DFT results

| compound | symmetry | system | theory | result |
|---|---|---|---|---|
| ZrB | R-3m | - | DFT-PBE | magnetization M 0.00 Bohr magnetons per atom |
| LaZnBiSb | No. 129 | - | DFT-r2SCAN | V/N 27.5 Å³ per atom |
| YBe2F7 | Imma | - | DFT-PBE | V/N 26.8 Å³ per atom |
| VPBr | No. 186 | two-dimensional (2D) nanosheet, layer count 4 | PBE+D3(BJ) | cleavage energy 0.71 J m-2 |